DFT results

Li2MgBr4 in Cmmm, self-trapped hole; r²SCAN; self-trapping energy 0.73 eV; level position above the VBM 2.17 eV; energy cost of the lattice distortion 1.44 eV
Ba3Si2B6O16 in P-1, self-trapped hole polaron; r²SCAN; self-trapping energy 1.07 eV; level position above the VBM 2.49 eV; energy cost of the lattice distortion 1.42 eV
SiO2 in C2221, self-localized electron; r²SCAN (remark: no self-trapped carrier was found); self-trapping energy 0.00 eV
ZnGeAsP in Cc, self-localized electron; r²SCAN (remark: no self-trapped carrier was found); self-trapping energy 0.00 eV
half-Heusler NbRuSb, self-localized electron; r²SCAN (remark: no self-trapped carrier was found); self-trapping energy 0.00 eV
ordered CdTe0.875Se0.125 in F-43m, self-trapped hole polaron; r2SCAN+rVV10 (remark: no self-trapped carrier was found); self-trapping energy 0.00 eV
La3AgO6 in P2/m, self-localized electron; r²SCAN; self-trapping energy 0.42 eV; trap level below the conduction band edge 1.15 eV; energy cost of the lattice distortion 0.73 eV; barrier height for site-to-site hopping 0.24 eV
kesterite Ag2ZnGeS4 in I-4, self-trapped electron; r²SCAN (remark: no self-trapped carrier was found); self-trapping energy 0.00 eV
GaAlN2 in Pmc21, self-trapped hole; r²SCAN (remark: no self-trapped carrier was found); self-trapping energy 0.00 eV